DFT results

We ran r2SCAN meta-GGA on Ir2Ca2Ge2B in C2/m, monoclinic and found that its elastic constant (C46) is -6.1 GPa.